Computed values

r²SCAN gives RhFe₂ (space group P4/mmm) a unscreened plasma energy of free electrons of 4.90 eV, a least unscreened plasma energy over polarisations of 4.80 eV, a lowest plasmon of 8.75 eV, a sunlight absorbed by an opaque piece of 39 %, a daylight through a 10 nm film of 15 % and a width of hyperbolic range of 0.00 eV.
HISS+SOC predicts that KAuI₂ (potassium diiodoaurate) (space group P6₃/mmc) has an elastic constant C13 of 7.14 GPa, an elastic constant C33 of 19.11 GPa, an elastic constant C44 of 0.69 GPa, a Poisson's ratio (Hill average) of 0.414, a longitudinal speed of sound in a polycrystal of 1.545 km/s and a transverse speed of sound in a polycrystal of 0.592 km/s.
r²SCAN predicts that VMg₁₅ (space group P-6m2) has a mean Bader charge (V) of -4.93 e.
r2SCAN+rVV10 predicts that ZnPbS₂ (space group Pmn2₁) has a calculated band gap of 0.59 eV.
r2SCAN + SOC predicts that In₂Cu₂Te₃S (space group C2) (remark: The undoped crystal's own electrons and holes change the coefficient by 10 μV/K or more up to 10¹⁸ per cm³ at 600 K and up to 10¹⁹ at 900 K, and the second set's often at heavier doping and lower temperature too. Those values, of which some even have their sign reversed, hang on the gap, and on giving electrons and holes the same relaxation time. r2SCAN usually makes a gap too narrow. HSE06 gives these bands a gap of 0.85 eV) has a undoped conductivity over relaxation time (third, 300 K) of 0.0012 ×10¹⁸ per Ω m s, a undoped conductivity over relaxation time (third, 600 K) of 0.089 ×10¹⁸ per Ω m s and a undoped conductivity over relaxation time (third, 900 K) of 0.45 ×10¹⁸ per Ω m s.
r²SCAN predicts that YPt5Ge2 (space group Immm) has a field gradient Vzz (Y) of 6.38 ×10²¹ V/m², a field gradient's asymmetry (Y) of 0.03, a field gradient Vzz (Ge) of 9.64 ×10²¹ V/m², a field gradient's asymmetry (Ge) of 0.38, a quadrupole coupling size (Ge) of 45.7 MHz and a highest NQR line (Ge) of 7.52 MHz.
r²SCAN gives LaCa₂LiSe₄ (space group P2/m) a r2SCAN gap without the coupling of 1.75 eV.
HSE06 + SOC gives mobile electrons in ZnNa₂Ge (space group Cmcm) a Seebeck coefficient at 300 K (doping 1e+18 per cm³) of -25 μV/K, a Seebeck coefficient at 300 K (doping 1e+19 per cm³) of -40 μV/K, a Seebeck coefficient at 300 K (doping 1e+20 per cm³) of -87 μV/K and a Seebeck coefficient at 300 K (doping 1e+21 per cm³) of -34 μV/K.
r²SCAN gives AlAgScLi (space group F-43m) a lowest optical phonon at the zone centre (negative if imaginary) of 179.0 cm⁻¹.
r2SCAN+U gives MoCrHgF₆ (space group P-31c) a net magnetic moment of 0.67 μB/atom.
r²SCAN gives Pd₂Ca₃Ba₂ (space group C2/m) a mean Bader basin volume (Ba) of 37.4 Å³, a mean Bader basin volume (Ca) of 25.2 Å³ and a mean Bader basin volume (Pd) of 48.1 Å³.
DFT-LDA predicts that a neutral Ti-on-Mo antisite defect (next to 1 Se and 5 Te) in Mo₃TiSe₃Te₅ (space group P1) (relative to the pure elements, supercell of 24 atoms) (remark: doubtful: it includes the strain energy of another functional's geometry) has a formation energy of -0.75 eV.
r²SCAN predicts that GaMgBa₂ (space group Cmcm) has a plasma frequency of 2.45 eV, a rms Fermi velocity of 3.63 ×10⁵ m/s, a resistivity times mean free path of 32.2 ×10⁻¹⁶ Ω m², a lowest plasma frequency of 1.50 eV, a highest plasma frequency of 3.14 eV and a resistivity times mean free path along best axis of 21.2 ×10⁻¹⁶ Ω m².
r2SCAN+rVV10 predicts that TaLiFr₂S₄ (space group Fddd) has a volume of 32.3 Å³/atom.
r²SCAN gives MnLaOSe₂ (space group C2/m) (at a temperature of 300 K) a median free path (heat carriers) of 16 nm, a median speed (heat carriers) of 2.2 km/s and a median lifetime (heat carriers) of 7.2 ps.
r2SCAN+rVV10 with HSE06 band edges gives PdTe(10-10) [P6₃/mmc] on a CrN(100) [Fm-3m] substrate (remark: this method failed a lab check: a barrier's change between two metals on one substrate) an electron barrier of 0.66 eV and a hole barrier of 0.96 eV.
r2SCAN + SOC gives Ti2FeNiSb2 (space group R3m) (remark: The undoped crystal's own electrons and holes change the coefficient by 10 μV/K or more up to 10¹⁹ per cm³ at 900 K, and the second set's often at heavier doping and lower temperature too. Those values hang on the gap, and on giving electrons and holes the same relaxation time. HSE06 gives these bands a gap of 1.50 eV) a undoped Seebeck coefficient (a, 600 K) of 292 μV/K, a undoped Seebeck coefficient (a, 900 K) of 176 μV/K, a undoped Seebeck coefficient (c, 600 K) of 260 μV/K and a undoped Seebeck coefficient (c, 900 K) of 171 μV/K.
r2SCAN + SOC predicts that P₂Se (space group P2₁/m) has a valence spin splitting of 0.00 meV, a valence spin splitting coefficient α of 0.00 eV Å, a conduction spin splitting of 0.00 meV and a conduction spin splitting coefficient α of 0.00 eV Å.
r2SCAN+rVV10 with HSE06 band edges gives a native Te interstitial in Al₂BaTe₄ (space group P4/nbm) (at the allowed chemical potentials that minimize its formation energy) a formation energy with Fermi level at valence band top (charge +2) of -0.99 eV, a formation energy with Fermi level at valence band top (charge +1) of 0.23 eV, a formation energy with Fermi level at valence band top (charge 0) of 1.46 eV, a formation energy with Fermi level at valence band top (charge -1) of 3.26 eV and a formation energy with Fermi level at valence band top (charge -2) of 5.76 eV.
r2SCAN+rVV10 predicts that ordered Hg₀.₂₅Cd₀.₇₅Cl₂ (space group R-3m) has a nearest neighbours (Cd–Cl) of 2.64 Å and a nearest neighbours (Hg–Cl) of 2.68 Å.
vdW-DF-cx gives AlNi₂V (space group P4/mmm) (+2% isotropic strain within the (001) plane) (remark: without LO-TO splitting) a highest zone-center phonon frequency of 326 cm-1.
SevenNet-l3i5 (machine-learned potential) gives Ge₇S₂SeTe₄ (space group R3m) a volume of 25.6 Å³/atom.
r2SCAN + SOC gives MoCo₂Si (space group P4/mmm) an orbital moments (spins along c, Mo) of -0.003 μB, an orbital moments (spins along a, Co) of 0.019 μB and an orbital moments (spins along a, Mo) of -0.006 μB.
r²SCAN predicts that NiZrAs (space group P-6m2) has a resistivity times mean free path along worst axis of 13.8 ×10⁻¹⁶ Ω m².
r2SCAN+U predicts that SnMn₂PbO₆ (space group R3) has a magnetisation of 0.76 T.
r²SCAN gives the (110) facet of SrLu₂O₄ (strontium lutetium oxide) (space group Cmcm) a surface energy of 1.27 J/m2.
r²SCAN predicts that ZnRh₅Zr₂B₂ (space group P4/mbm) has an interband ε2 (0.5 eV) of 43, an interband ε2 (0.75 eV) of 39, an interband ε2 (1 eV) of 36, an interband ε2 (1.25 eV) of 36, an interband ε2 (1.5 eV) of 33 and an interband ε2 (2 eV) of 23.
r2SCAN+rVV10 predicts that a statistically disordered mixed crystal of PbₓSn₁₋ₓS (x = 0.945) (space group Fm-3m) has a formation energy of -0.66 eV/atom.
Boltzmann transport at a constant relaxation time (r2SCAN's bands fitted to HSE06's, with spin-orbit coupling) predicts that FeSi₂ (iron disilicide) (space group Cmce) (temperature: 600, bands: hse06, doping: 19) has a Seebeck coefficient with 10¹⁹ electrons per cm³ at 600 K from the bands alone of -648 μV/K, a conductivity mass with 10¹⁹ electrons per cm³ at 600 K of 5.74 mₑ, a complexity factor with 10¹⁹ electrons per cm³ at 600 K of 1.5, a peak power factor with electrons at 600 K for 10 fs of 30.3 μW/(cm K²), a peak power factor with electrons at 600 K for 10 fs along the best axis of 36.8 μW/(cm K²) and a ratio of the best axis's peak power factor with electrons at 600 K to the worst axis's at that doping of 1.5.
r²SCAN gives Rh₄Sr₂GeAs₃ (space group P-4m2) a plasma frequency of 3.64 eV, a rms Fermi velocity of 4.52 ×10⁵ m/s, a resistivity times mean free path of 17.8 ×10⁻¹⁶ Ω m², a lowest plasma frequency of 2.18 eV, a highest plasma frequency of 4.19 eV and a resistivity times mean free path along best axis of 13.5 ×10⁻¹⁶ Ω m².
r²SCAN gives AlNbO₄ (aluminum niobate) (space group P2/c) (at a temperature of 600 K) a median free path (heat carriers) of 8.9 nm, a median speed (heat carriers) of 3.8 km/s and a median lifetime (heat carriers) of 2.1 ps.
r²SCAN predicts that antiperovskite InNd₃N (space group Pm-3m) has an absorption of a small sphere in water (400 to 700 nm) of 17 μm²/μm³ and an absorption of a small sphere in water (700 to 1350 nm) of 3.1 μm²/μm³.